First-principles data

Calculations on β-copper(II) diphosphate with r2SCAN yield a minimum phosphorus–oxygen bond distance d_min of 1.51 Å and a minimum copper–oxygen bond distance d_min of 1.92 Å.
Calculations on RbBa2LaTe4 (P2/m) with r2SCAN+rVV10 yield a minimum lanthanum–tellurium bond distance d_min of 3.25 Å, a minimum barium–tellurium bond distance d_min of 3.41 Å and a minimum rubidium–tellurium bond distance d_min of 3.47 Å.